Computed values

Task: estimate the r2SCANh result for CdAl4As4S in R3m.
Answer: cell volume V (hexagonal axes) 695.1 Å³, number of formula units Z 3 and volume per atom 23.17 Å³

Task: estimate the EAM (force field) result for CoCu in P-6m2.
Answer: cell volume V (2 atoms) 22.97 Å³ and volume per atom 11.49 Å³

Task: estimate the MACE-MPA-0 (machine-learned potential) result for CaGeSn2O6 in No. 123.
Answer: cell volume V 133.6 Å³ and number of atoms in the cell 10

Task: estimate the SevenNet-0+D3(BJ) (machine-learned potential) result for BaSrBiNbO6 in I-4.
Answer: cell volume V (20 atoms) 308.7 Å³

Q: What does r2SCAN+D3(BJ) give for Bi5SbTe8S in Cm?
A: The cell volume V is 1014 Å³ and the number of atoms in the cell is 30.

Q: What does SevenNet-0 (machine-learned potential) give for CrPd2 in Fmmm?
A: The cell volume V (12 atoms) is 169.6 Å³.

Q: What does r²SCAN give for Hf3Fe2Ni in No. 123?
A: The cell volume V (6 atoms) is 92.47 Å³ and the volume per atom is 15.41 Å³.

Q: What does PET-OMAD-S (machine-learned potential) give for TiVSi4 in No. 38?
A: The cell volume V (12 atoms) is 160.0 Å³ and the volume per atom is 13.34 Å³.

Task: estimate the GGA-PBEsol result for Hf2Ta3 in No. 12.
Answer: cell volume V 190.3 Å³, number of formula units Z 2 and volume per atom 19.03 Å³

Q: What does PET-MAD-S 1.6 (machine-learned potential) give for rock salt technetium mononitride?
A: The cell volume V (8 atoms) is 78.35 Å³ and the volume per atom is 9.794 Å³.

Task: estimate the PET-OMat-S (machine-learned potential) result for Hf3C2N in No. 164.
Answer: cell volume V 73.61 Å³ and number of formula units Z 1

Task: estimate the GGA-PBEsol result for TiTaRu2 in No. 225.
Answer: cell volume V (Z = 4) 237.5 Å³

Task: estimate the GGA-PBEsol result for Co3Al2Si in No. 123.
Answer: cell volume V (6 atoms) 65.86 Å³ and volume per atom 10.98 Å³

Task: estimate the PET-OMAD-S+D3(BJ) (machine-learned potential) result for C3H20N4S10 in No. 42.
Answer: cell volume V 1885 Å³, number of atoms in the cell 148 and volume per atom 12.73 Å³

Task: estimate the r²SCAN result for Nb8SnAu3C4 in Imm2.
Answer: cell volume V (32 atoms) 486.1 Å³

Task: estimate the vdW-DF2 result for Ti3HfCN3 in No. 123.
Answer: cell volume V (Z = 1) 88.34 Å³

Q: What does r²SCAN give for calcium nitride fluoride in No. 227?
A: The cell volume V (Z = 16) is 979.2 Å³.

Q: What does LDA give for boron nitride in No. 187?
A: The cell volume V (Z = 2) is 33.77 Å³.

Q: What does GGA-PBEsol give for CdHgS2 in No. 115?
A: The cell volume V (4 atoms) is 100.6 Å³.

Q: What does PET-OMat-S (machine-learned potential) give for NbRu5Al4 in P4/mmm?
A: The cell volume V (10 atoms) is 141.4 Å³.

Q: What does r²SCAN give for K2AuBr4 in No. 123?
A: The cell volume V is 242.0 Å³, the number of formula units Z is 1 and the volume per atom is 34.57 Å³.

Q: What does PET-OMat-S (machine-learned potential) give for CuInC2O6 in No. 148?
A: The cell volume V (hexagonal axes, 30 atoms) is 328.6 Å³.

Task: estimate the MACE-MPA-0 (machine-learned potential) result for Al3SbO7 in No. 160.
Answer: cell volume V (hexagonal axes, Z = 3) 386.0 Å³

Task: estimate the GGA-PBEsol result for AgCu6 in No. 71.
Answer: cell volume V 169.9 Å³ and number of atoms in the cell 14